| Formula | Symmetry | Method | Result |
|---|---|---|---|
| YScSb | P4/nmm, tetragonal | SevenNet-l3i5 (machine-learned potential) | unit cell volume 155.5 Å³; number of atoms in the cell 6 |
| ordered W$_{0.75}$Mo$_{0.25}$ | Pm$\bar{3}$n, cubic | DFT-PBEsol | unit cell volume 126.6 Å³; number of atoms in the cell 8; volume per atom 15.83 Å³ |
| RbPb2Cl5 | I4/mcm | DFT-PBEsol | unit cell volume (Z = 4) 899.2 Å³ |
| La$_{4}$Lu$_{2}$IrTe$_{2}$ | Amm2, orthorhombic | DFT-PBEsol | unit cell volume (18 atoms) 496.7 Å³; volume per atom 27.59 Å³ |
| cubic rubidium cadmium fluoride | - | SevenNet-0 (machine-learned potential) | unit cell volume 91.59 Å³; number of formula units Z 1; volume per atom 18.32 Å³ |
| 3R-gallium selenide | - | r2SCAN+rVV10 | unit cell volume (hexagonal axes, 12 atoms) 294.8 Å³ |
| CuGe$_{3}$Se$_{3}$Te | P4/mmm, tetragonal | MACE-MPA-0 (machine-learned potential) | unit cell volume 177.9 Å³; number of atoms in the cell 8; volume per atom 22.24 Å³ |
| ordered AgSe$_{0.5}$Te$_{0.5}$ | R$\bar{3}$m, rhombohedral | PET-OMat-S (machine-learned potential) | unit cell volume (hexagonal axes, 12 atoms) 275.3 Å³ |
| tungsten dioxide | Fm$\bar{3}$m, cubic | DFT (r2SCAN) | unit cell volume (Z = 4) 119.0 Å³; volume per atom 9.915 Å³ |
| cubic sodium selenoantimonate | I$\bar{4}$3m, cubic | hybrid DFT (HSE06) | unit cell volume (16 atoms) 422.8 Å³; volume per atom 26.43 Å³ |
| YSBr | Pmmn | DFT (r2SCAN) | unit cell volume (Z = 2) 185.6 Å³; volume per atom 30.93 Å³ |
| cristobalite-type germania | P4$_{1}$2$_{1}$2, tetragonal | PET-OMat-S+D3(BJ) (machine-learned potential) | unit cell volume (12 atoms) 175.1 Å³; volume per atom 14.59 Å³ |
| Ti$_{2}$CSi | Pmc2$_{1}$, orthorhombic | PET-OMat-S (machine-learned potential) | unit cell volume 96.16 Å³; number of atoms in the cell 8 |
| CaMg$_{2}$Bi$_{2}$ | P$\bar{3}$m1, trigonal | DFT-PBEsol | unit cell volume 147.3 Å³; number of atoms in the cell 5 |
| Sr$_{2}$NbPbO$_{6}$ | P4/mmm, tetragonal | DFT-PBEsol | unit cell volume (10 atoms) 146.3 Å³ |
| Mn$_{3}$Co$_{4}$Zn | R$\bar{3}$m, rhombohedral | MACE-MPA-0 (machine-learned potential) | unit cell volume (hexagonal axes, Z = 3) 283.7 Å³ |
| GeSb$_{2}$Se$_{2}$Te$_{2}$ | R3m, rhombohedral | rev-vdW-DF2 | unit cell volume (hexagonal axes, Z = 3) 598.7 Å³ |
| SrAgAl$_{2}$Si | I4mm, tetragonal | DFT-PBE | unit cell volume 209.1 Å³; number of atoms in the cell 10; volume per atom 20.91 Å³ |
| NbRh$_{3}$Al$_{2}$ | P$\bar{3}$m1, trigonal | DFT (r2SCAN) | unit cell volume 86.28 Å³; number of formula units Z 1 |
| YFe$_{2}$Si$_{2}$ | I4/mmm, tetragonal | DFT-PBEsol | unit cell volume 145.7 Å³; number of formula units Z 2 |
| scandium polonide | P6$_{3}$/mmc, hexagonal | r2SCAN+SOC | unit cell volume (Z = 2) 112.4 Å³; volume per atom 28.09 Å³ |
| wurtzite aluminum nitride | P6$_{3}$mc, hexagonal | PBE+D4 | unit cell volume (4 atoms) 41.38 Å³ |
| KSrHfNbO$_{6}$ | F$\bar{4}$3m, cubic | B1WC | unit cell volume 521.8 Å³; number of atoms in the cell 40; volume per atom 13.05 Å³ |
| SnPt3S6Se2 | P3m1 | r2SCAN+D3(BJ) | unit cell volume (12 atoms) 244.5 Å³; volume per atom 20.37 Å³ |